Calculated properties

formula & space group & method & remark & result \\
\hline
hexagonal Li$_3$P & - & PBEsol & doubtful & unit-cell volume (Z = 2) 114.5 Å³ \\
Ni1 O8 Pd3 & P4$_3$32, no. 212 & r2SCAN & - & unit-cell volume 589.0 Å³; number of atoms in the cell 48; volume per atom 12.27 Å³ \\
Ni2Nb9S6 & P-62m & r2SCAN+rVV10 & - & unit-cell volume 305.1 Å³; number of formula units Z 1 \\
cubic CsPbF3 & Pm-3m & PBEsol+D3 & - & unit-cell volume (Z = 1) 108.9 Å³; volume per atom 21.79 Å³ \\
Br8 Ir1 Zn2 & C2/m, no. 12 & r2SCAN+rVV10 & - & unit-cell volume 581.2 Å³; number of formula units Z 2 \\
F9 Mn2 Rb3 & P6$_3$/mmc, no. 194 & PBE+U & - & unit-cell volume 494.2 Å³; number of atoms in the cell 28; volume per atom 17.65 Å³ \\
Cu2 Ge1 Pd8 & C2/m, no. 12 & r2SCAN & - & unit-cell volume (22 atoms) 315.0 Å³ \\
Ca1 O3 Ti1 & P4mm, no. 99 & MACE-MPA-0+D3(BJ) (machine-learned potential) & doubtful: it relaxed to a cell whose proportions differ from the given one's by over 8% & unit-cell volume (5 atoms) 58.98 Å³ \\